[PBE+U] ErFeO3 (space group Pnma): unit-cell volume (Z = 4) = 227.8 Å³, volume per atom = 11.39 Å³